DFT results

At the r²SCAN+rVV10 level, Sc4AsSe3 in Pmmm shows a volume of the unit cell of 161.6 Å³, a number of formula units Z of 1 and a volume per atom of 20.20 Å³.
At the DFT (PBE) level, AgAu2Sn in F-43m shows a cell volume V of 316.2 Å³ and a number of atoms in the cell of 16.